Formula	Space group	Case	measured	Method	Remark	Result
AlInHf2	P4/mmm	-	-	r2SCAN	-	bulk modulus 111 GPa
ZnCdSe2	P3m1	-	-	r2SCAN+rVV10 and r2SCAN	-	elastic constant (C11) 83.0 GPa; elastic constant (C12) 46.4 GPa; elastic constant (C13) 40.7 GPa; elastic constant (C33) 110 GPa; elastic constant (C44) 16.1 GPa; elastic constant (C14) 0.3 GPa
nickel orthosilicate olivine	-	-	-	r2SCAN+U	-	electron density of states mass 10 m_e; effective density of conduction states at 300 K 7.9e+20 per cm³; distance to the next conduction band of its spin 0.00 eV; hole mass 7.5 m_e; hole density of states mass 8.4 m_e; effective density of valence states at 300 K 6.2e+20 per cm³
Ni3SbP4O16	Pm	Sb-121 Mossbauer data	-	r2SCAN	-	isomer shift against InSb (Sb) 8.12 mm/s; quadrupole coupling (Sb) -4.37 mm/s; field gradient Vzz (Sb) 9.97 ×10²¹ V/m²; field gradient's asymmetry (Sb) 0.66
ZnIn2GeN4	I-42m	holes	-	HSE06 with spin–orbit coupling	-	highest power factor over relaxation time (300 K) 23 ×10¹⁰ W/(m K² s); highest power factor over relaxation time (600 K) 62 ×10¹⁰ W/(m K² s); highest power factor over relaxation time (900 K) 91 ×10¹⁰ W/(m K² s)
Sc2TiO5	Cmc21	-	-	r2SCAN+U+rVV10	-	shear modulus 71 GPa; Young's modulus 188 GPa
In2CrSe4	Imma	-	-	PBEsol+DMFT	-	largest lasting moment of a d shell in the paramagnet 3.697 μB; largest instantaneous moment of a d shell 3.863 μB
F-43m GaN(111)B on F-43m SiC(111)A, fit 4	-	-	the interface of GaN with SiC: valence band offset = 0.48 eV (in size, (0001) face, type II, capacitance-voltage); the interface of SiC with GaN: conduction band offset = 0.62 eV (in size, on 6H-SiC, type-II)	r2SCAN+rVV10 with dielectric-dependent hybrid r2SCAN band edges	not checked against measurements	valence offset (film less substrate) -1.45 eV; conduction offset (film less substrate) -0.55 eV